| compound | symmetry | theory | result |
|---|---|---|---|
| SmOsAl4Ge2 | R-3m | DFT (r2SCAN) | unit cell volume (hexagonal axes) 468.2 Å³; number of atoms in the cell 24 |
| GaSiO3 | P-31m | hybrid DFT (HSE06) | unit cell volume (Z = 2) 114.5 Å³ |
| wolframite-type MnMoO4 | P2/c | r2SCAN+U | unit cell volume 137.3 Å³; number of formula units Z 2 |
| AgCuF3 | Pnma | DFT (r2SCAN) | unit cell volume (Z = 4) 249.4 Å³; volume per atom 12.47 Å³ |